Computed values

When orthorhombic NbHfC (space group Fmmm) is calculated with r2SCAN-L, the conventional cell volume (24 atoms) is 331.7 Å³. When tetragonal CdMg₃Te₄ (space group I4̄2m) is calculated with HSE06+D3, the unit-cell volume is 519.4 Å³ and the number of formula units Z is 2. When tetragonal BiY₂O₂ (space group I4/mmm) is calculated with LDA, the conventional cell volume (10 atoms) is 191.4 Å³. We ran r2SCAN+D3(BJ) on rhombohedral Pt₃ZnMgSi (space group R3m) and found that its conventional cell volume (hexagonal axes, 18 atoms) is 278.2 Å³.